Simulation summary

When A15 Zr3Sn (1 0 0) is calculated with the study of adsorption in BEEF-vdW (on RPBE's structures), the Bayesian error estimate σ for the adsorption energy of hydrogen (BEEF-vdW) is 0.08 eV.